Calculations on a (221)-oriented surface of Bi₄TlNa (space group Cmcm) with r2SCAN+rVV10 (remark: perhaps lowered by a distortion) yield a surface energy σ of 0.38 J/m².

Calculations on V_S in MoSeS (space group P3̄m1) with r2SCAN+rVV10 with HSE06 band edges yield a number of unpaired electrons in the 0 charge state of 0.00 and a number of unpaired electrons in the -1 charge state of 1.

Calculations on Al₂CuPSe₂ (space group I4̄m2) with HISS yield a computed E_g^dir of 2.511 eV.

Calculations on a neutral P vacancy in AgIn3P2Se2 (space group P-4m2) (P-rich) with r2SCAN+rVV10 yield a formation energy before relaxation of 3.05 eV and a change in net magnetic moment of 0.9 Bohr magnetons.

With DFT (r2SCAN), we obtain for IrSr₂Si₃ (space group Fmmm) a formation energy of -0.65 eV atom⁻¹.

Calculations on La4BiTe3 (space group I4/mmm) with r2SCAN+rVV10 yield a C_abs/V of a small sphere in water (400–700 nm) of 13 μm²/μm³ and a C_abs/V of a small sphere in water (700–1350 nm) of 20 μm²/μm³.

With PET-OMat-S (machine-learned potential), we obtain for TiCo4Al3 (space group I4/mmm) an elastic stiffness constant C44 of 120.6 GPa, a ν_H of 0.311, a longitudinal wave velocity of the polycrystalline aggregate of 6.649 km s⁻¹, a transverse sound velocity v_t of the polycrystalline aggregate of 3.483 km s⁻¹ and a Debye temperature (elastic) of 507.2 K.

With r2SCAN+rVV10, we obtain for ScAc₂Tl₃Se₆ (space group C2/m) a minimum Sc–Se interatomic distance of 2.76 angstrom, a minimum Ac–Se interatomic distance of 3.08 angstrom and a minimum Tl–Se interatomic distance of 3.24 angstrom.